First-principles data

r2SCAN run on Zr2Mn3Fe (Ama2) finished: energy of formation = -0.11 eV/atom
r2SCAN + SOC run on Ag(C₄H₄N₂)(NO₂) (C2/c, No. 15) finished: undoped Seebeck coefficient (900 K) = -440 μV/K
r2SCAN+rVV10 run on amorphous Hf₀.₅₃Ti₀.₁₉Ta₀.₁₈Zr₀.₁O₂.₀₉ (remark: a learned potential made the glass) finished: Cahill-Pohl minimum thermal conductivity at 300 K = 0.91 W/(m K), Cahill-Pohl minimum thermal conductivity at high temperature = 1.0 W/(m K), longitudinal speed of sound = 4.81 km/s, transverse speed of sound = 2.46 km/s
r2SCAN run on AuF₃ (auric fluoride) (R-3c, No. 167) finished: mean phonon frequency (Au) = 151 cm-1, mean phonon frequency (F) = 230 cm-1
HSE06 run on ZrₓV₁₋ₓO₂ (x = 0.938) (P2₁/c, No. 14), random solid solution finished: calculated band gap = 3.14 eV
r2SCAN run on Ga₂Rh₂ScLa (P-3m1, No. 164), (10-10) face, outermost layer a half layer of LaSc, subsurface RhGa finished: outer atoms move out from slab middle (Sc) = -0.22 Å, outer atoms move out from slab middle (La) = -0.46 Å
MS-B86bl run on InAu₄Ca₅ (P4/mmm, No. 123) finished: density of states within about 0.2 eV of the Fermi level = 0.625 states/eV per atom
PET-OMat-S (machine-learned potential) run on WSi₅C₆ (P3m1, No. 156) finished: shear modulus (Hill average) = 137.6 GPa, Young's modulus (Hill average) = 339.5 GPa, elastic constant C11 = 418.9 GPa, elastic constant C12 = 120.4 GPa, elastic constant C13 = 84.65 GPa, elastic constant C33 = 497.8 GPa
r2SCAN run on NiMoB₂ (Pnma, No. 62) finished: calculated band gap = 0.00 eV
r2SCAN+rVV10 with HSE06 band edges run on F-43m InAs(110) on Pnma LaYO3(100), fit 2 finished: valence offset (film less substrate) = 2.36 eV, conduction offset (film less substrate) = -3.71 eV
r2SCAN run on ZnAu₃Pd₄ (I4/mmm, No. 139) finished: mean interband ε2 from 800 to 2500 nm = 37
HSE06 run on rock-salt yttrium(III) nitride, nitrogen interstitial finished: transition level above valence band (0/-1) = 0.77 eV, transition level below conduction band (0/-1) = 0.32 eV
r2SCAN shifted to the HSE06 gap run on CrCaH₅ (Pnma, No. 62) finished: calculated onset above band gap = 0.63 eV, onset of direct absorption at 10 per μm = 2.29 eV, direct absorption at 589 nm = 2.0 per μm, efficiency of an ideal solar cell 0.5 μm thick by direct absorption = 23.0 %
r2SCAN run on Rh₈Mg₃La (R3m, No. 160) finished: electrons per atom (filled shells, La 5d) = 2.4, band centre from the Fermi level (filled shells, La 5d) = -2.53 eV, electrons per atom (filled shells, La 4f) = 0.2, band centre from the Fermi level (filled shells, La 4f) = -1.73 eV, electrons per atom (filled shells, Rh 4d) = 8.4, band centre from the Fermi level (filled shells, Rh 4d) = -2.42 eV
r2SCAN+SOC run on Zn₂BaSi₂O₇ (Cmcm, No. 63), substitutional mercury impurity at the zinc site, dopant: Hg, 8.33% finished: calculated widest gap near the Fermi level = 3.459 eV, calculated gap between filled and empty levels = 3.459 eV
r2SCAN run on Tl₂AgBa₃ (Cmmm, No. 65) finished: reflectance (450 nm) = 52 %, reflectance (550 nm) = 58 %, reflectance (633 nm) = 60 %, reflectance (650 nm) = 61 %
r2SCAN run on Ag₂LiSbCl₆ (R3, No. 146) finished: energy above hull = 42 meV/atom, cohesive energy = 2.81 eV/atom, density = 3.86 g/cm³, formation energy with spin-orbit coupling = -1.039 eV/atom
r2SCAN+rVV10 run on Ag₂TeI₈ (C2/m, No. 12) finished: energy above hull = 59 meV/atom, cohesive energy = 1.96 eV/atom, density = 5.00 g/cm³, formation energy with spin-orbit coupling = -0.090 eV/atom
LDA run on Ag₄Si (P-42₁c, No. 114) (remark: doubtful: it includes the strain energy of another functional's geometry) finished: energy of formation = 0.08 eV/atom
r2SCAN+rVV10 run on PuUK₂S₄ (P2/m, No. 10) finished: states at the Fermi level per eV per atom of its element (U 6d) = 0.14, states at the Fermi level per eV per atom of its element (U 5f) = 0.83, states at the Fermi level per eV per atom of its element (Pu 6d) = 0.055, states at the Fermi level per eV per atom of its element (Pu 5f) = 1.44, states at the Fermi level per eV per atom of its element (S 3p) = 0.030
r2SCAN+rVV10 run on ZrScTe₄ (P2/m, No. 10) finished: nearest neighbours (Sc–Te) = 2.89 Å, nearest neighbours (Zr–Te) = 2.89 Å
r2SCAN run on ZnSc₂B₆ (Pbam, No. 55) finished: volume = 9.6 Å³/atom
r2SCAN+U run on TiMnO₄ (Cmmm, No. 65) finished: largest atomic moment = 2.61 μB, magnetisation = 0.00 T, lead of parallel spins over the best other order = -6 meV per magnetic atom
r2SCAN run on Al₃NaRb₂F₁₂ (P2₁/m, No. 11) finished: rms displacement at 298 K (Rb, a) = 0.144 Å, rms displacement at 298 K (Rb, b) = 0.168 Å, rms displacement at 298 K (Rb, c) = 0.132 Å, rms displacement at 298 K (Na, a) = 0.106 Å, rms displacement at 298 K (Na, b) = 0.114 Å, rms displacement at 298 K (Na, c) = 0.116 Å
r2SCAN run on FeAcN₃ (C2/m, No. 12) finished: hole mass (at 2° from c) = 0.63 m_e, hole mass (along b) = 8.6 m_e, hole mass (at 2° from the normal to the bc plane) = 8.9 m_e
HSE06 run on Cu2HgSnTe4 (I-42m), Mo substituting for Sn, 1 in 4 (remark: doubtful: it includes the strain energy of another functional's geometry) finished: substitution energy = 2.27 eV
r2SCAN shifted to the HSE06 gap run on Sc₃AgRb₂F₁₂ (R-3m, No. 166) finished: onset of direct absorption at 1 per μm = 6.25 eV, calculated onset above band gap = 0.72 eV, onset of direct absorption at 10 per μm = 8.49 eV, direct absorption at 589 nm = 0.00 per μm, efficiency of an ideal solar cell 0.5 μm thick by direct absorption = 0.0 %
r2SCAN run on Ti3Si (I4/mmm) finished: mean interband ε2 from 800 to 2500 nm = 46
MS-PBEl run on L12 Ni₃Cr (Pm-3m, No. 221), under uniaxial strain of -2% in the [001] direction finished: net moment = 0.55 μB/atom
r2SCAN run on AlCr₄Mo (F-43m, No. 216) finished: absorption of a small sphere in water (400 to 700 nm) = 8.0 μm²/μm³, absorption of a small sphere in water (700 to 1350 nm) = 2.0 μm²/μm³
PBEsol run on Y₂GeO₅ (yttrium oxyorthogermanate) (Cmc2₁, No. 36) finished: lowest optical phonon at the zone centre (negative if imaginary) = 86.53 cm⁻¹, mean electronic relative permittivity = 4.108, long-wavelength refractive index (mean over directions) = 2.027; vs lab value: Y2GeO5 (phase not stated): refractive index = 1.848
r2SCAN run on Ga₇Sc₄Si (Cm, No. 8) finished: mean distance from Si to its 8 nearest neighbours = 2.861 Å, mean distance from Ga to its 8 nearest neighbours = 2.845 Å